{"compound": "TiSn9O20", "space_group": "C2/m", "system": "Sb on Sn's site, site 4i at 0.4 0 0.9", "method": "DD-RSH-CAM", "(+1/0) level's depth below the conduction band minimum [eV]": 0.02}
{"compound": "ZnO", "system": "point defect P(i)", "method": "r²SCAN with HSE06 band edges", "remark": "further charges may be stable", "(+1/0) level's depth below the conduction band minimum [eV]": 0.03}